Calculations on K2VO(P2O7) (space group P4bm) with r2SCAN meta-GGA yield a unit cell volume of 371.3 Å³, a number of formula units Z of 2 and a volume per atom of 14.28 Å³.

Calculations on Bi2Sn3Te2S4 (space group R-3m) with r2SCAN+rVV10 yield a unit cell volume (hexagonal axes, 33 atoms) of 912.4 Å³.

With r2SCAN meta-GGA, we obtain for In4As3N (space group P-43m) a unit cell volume of 197.5 Å³ and a number of atoms in the cell of 8.

Calculations on TlBi4In6SbS18 (space group Pm) with HSE06+D3 yield a unit cell volume (30 atoms) of 685.8 Å³.

Calculations on AgZnVO4 (space group I-4) with r2SCAN meta-GGA yield a unit cell volume of 213.3 Å³, a number of atoms in the cell of 14 and a volume per atom of 15.24 Å³.

With DFT (PBEsol), we obtain for YTlS2 (space group P63/mmc) a unit cell volume of 200.0 Å³, a number of formula units Z of 2 and a volume per atom of 25.00 Å³.

With r2SCAN meta-GGA, we obtain for Rb4SbAsSn2H2 (space group Pm) a unit cell volume of 335.9 Å³, a number of atoms in the cell of 10 and a volume per atom of 33.59 Å³.

With HSE06 hybrid DFT, we obtain for Zn6PdO8 (space group Fm-3m) a unit cell volume of 625.2 Å³, a number of atoms in the cell of 60 and a volume per atom of 10.42 Å³.

With HSE06 hybrid DFT, we obtain for Au5Ga2Sn2 (space group P-1) a unit cell volume of 181.5 Å³, a number of atoms in the cell of 9 and a volume per atom of 20.17 Å³.

Calculations on CuO (space group P4/mbm) with r2SCAN meta-GGA yield a unit cell volume of 81.20 Å³ and a number of atoms in the cell of 8.

Calculations on P2Te3 (space group C2/m) with r2SCAN+D3(BJ) yield a unit cell volume of 258.4 Å³ and a number of formula units Z of 2.

Calculations on Pb2GeTa4O13 (space group P1) with r2SCAN meta-GGA yield a unit cell volume of 295.8 Å³ and a number of atoms in the cell of 20.

Calculations on Gd3Cu4Ga4 (space group Cm) with PBE+U yield a unit cell volume (22 atoms) of 422.6 Å³ and a volume per atom of 19.21 Å³.

With SCAN, we obtain for fcc Zn a unit cell volume of 55.53 Å³ and a number of atoms in the cell of 4.

With r2SCAN meta-GGA, we obtain for Ag2AlGaS4 (space group I-4) a unit cell volume (16 atoms) of 341.9 Å³.

Calculations on InZrTe (space group P4/nmm) with r2SCAN meta-GGA yield a unit cell volume of 181.3 Å³, a number of atoms in the cell of 6 and a volume per atom of 30.22 Å³.

With r2SCAN meta-GGA, we obtain for Sc2Co3Ni5 (space group P3m1) a unit cell volume of 1004 Å³ and a number of atoms in the cell of 80.

Calculations on Sr5Si3 (space group I4/mcm) with DFT (PBE) yield a unit cell volume of 1033 Å³, a number of formula units Z of 4 and a volume per atom of 32.29 Å³.

With r2SCAN meta-GGA, we obtain for La3NiSb5 (space group P63/mcm) a unit cell volume (Z = 2) of 496.1 Å³ and a volume per atom of 27.56 Å³.

Calculations on ordered MgCl0.5I1.5 (space group Pm) with PET-OMAD-S+D3(BJ) (machine-learned potential) yield a unit cell volume of 173.3 Å³ and a number of atoms in the cell of 6.

With HSE06 hybrid DFT, we obtain for 4H-SiC (space group P63mc) a unit cell volume (8 atoms) of 82.24 Å³.

Calculations on TiCrC2 (space group P4/mmm) with DFT-LDA (remark: doubtful) yield a unit cell volume of 35.35 Å³ and a number of formula units Z of 1.

With DFT (PBE), we obtain for ordered Si0.25Ge0.75O2 (space group Immm) a unit cell volume of 221.2 Å³, a number of atoms in the cell of 24 and a volume per atom of 9.216 Å³.

With r2SCAN meta-GGA, we obtain for BaAgP (space group P63/mmc) a unit cell volume of 156.8 Å³, a number of formula units Z of 2 and a volume per atom of 26.13 Å³.

Calculations on Sr2Zn3Ge (space group Pmm2) with PET-OMat-S (machine-learned potential) yield a unit cell volume (Z = 1) of 154.7 Å³.

Calculations on InGa2AlP4 (space group P-42m) with DFT (PBEsol) yield a unit cell volume of 171.3 Å³ and a number of formula units Z of 1.

With r2SCAN+rVV10, we obtain for NiBBi (space group Pnma) a unit cell volume (Z = 4) of 197.2 Å³ and a volume per atom of 16.43 Å³.

With DFT (PBE), we obtain for LuScAuGa (space group F-43m) a unit cell volume of 332.4 Å³ and a number of formula units Z of 4.

With SevenNet-0 (machine-learned potential), we obtain for Cu3GaN (space group Pm-3m) a unit cell volume of 60.68 Å³ and a number of atoms in the cell of 5.

Calculations on In2GaAlP4 (space group P3m1) with GFN1-xTB (tight binding) yield a unit cell volume of 192.1 Å³ and a number of atoms in the cell of 8.

With r2SCAN+U, we obtain for FeCrVO7 (space group P-1) a unit cell volume (20 atoms) of 275.4 Å³.

With DFT (PBEsol), we obtain for Zr2TiCu2In3 (space group Amm2) a unit cell volume of 293.4 Å³ and a number of atoms in the cell of 16.